First-principles data

ScNbMnFe [P-43m, #215]; vdW-DF-cx (remark: doubtful: it includes the strain energy of another functional's geometry); configurational energy (F-43m ordering taken as zero) -14.20 meV/atom